Computed values

| compound | symmetry | method | volume [Å³ per atom] |
|---|---|---|---|
| nickel chromium telluride NiCrTe4 | #12 | r2SCAN+rVV10 | 25 |
| ZnAl2SnN4 | Pm | DFT-LDA | 12 |